Simulation summary

compound, space group, functional, remark, result, experimental value
Zr-Pd-Au compound Zr₄Pd₃Au, No. 6, DFT (r2SCAN), -, energy above hull 21 meV/atom; cohesive energy 5.45 eV/atom; states at Fermi level 0.93 per eV per atom; unenhanced Sommerfeld coefficient 17.52 mJ/(mol K²); density 9.45 g/cm³; formation energy with spin-orbit coupling -0.654 eV/atom, -
fluorite-type CoSi₂, No. 225, DFT (r2SCAN), -, isochoric heat capacity (50 K) 5.4 J/(mol K); isochoric heat capacity (100 K) 23.4 J/(mol K); isochoric heat capacity (200 K) 51.9 J/(mol K); isochoric heat capacity (298 K) 63.0 J/(mol K); isochoric heat capacity (600 K) 71.7 J/(mol K); isochoric heat capacity (1000 K) 73.5 J/(mol K), heat capacity 65.47 J/(mol K) (298.15 K)
W-Pt-Co compound WPt₂Co, No. 40, PBEsol+DMFT, -, electronic heat capacity coefficient γ 19.600 mJ/(mol K²), -
Sc₈AgTe₃ (scandium silver telluride), No. 6, DFT (r2SCAN), -, energy above hull 6 meV/atom; cohesive energy 4.23 eV/atom; states at Fermi level 0.89 per eV per atom; unenhanced Sommerfeld coefficient 25.3 mJ/(mol K²); density 4.98 g/cm³; formation energy with spin-orbit coupling -0.732 eV/atom, -
Ca-Cu-Au compound CaCu₄Au₈, No. 139, DFT (r2SCAN), -, energy above hull 0.0 meV/atom; cohesive energy 3.71 eV/atom; states at Fermi level 0.26 per eV per atom; unenhanced Sommerfeld coefficient 7.9 mJ/(mol K²); density 14.31 g/cm³; formation energy with spin-orbit coupling -0.251 eV/atom, -
amorphous Zn₀.₅Ge₀.₂₆In₀.₁₃Sn₀.₁₁O₁.₄₃₅, -, r2SCAN+rVV10, a learned potential made the glass, vibrational entropy at 300 K 2.59 k_B per atom; zero-point energy 65.9 meV/atom, -
Mg-Ag-In compound Mg₃AgIn₁₂, No. 123, DFT (r2SCAN), -, energy above hull 33 meV/atom; cohesive energy 2.34 eV/atom; states at Fermi level 0.40 per eV per atom; unenhanced Sommerfeld coefficient 14.9 mJ/(mol K²); density 6.72 g/cm³, -
La-Cu-Al compound La₂CuAl, No. 44, DFT (r2SCAN), -, energy above hull 46 meV/atom; cohesive energy 4.10 eV/atom; states at Fermi level 0.82 per eV per atom; unenhanced Sommerfeld coefficient 7.72 mJ/(mol K²); density 6.19 g/cm³, -